Simulation summary

Crystal	Space group	Case	Theory	Change in cell volume [%]
CSe2	P4_2/mnm, #136	under an applied pressure of 4.5 GPa	r2SCAN+rVV10	-24.86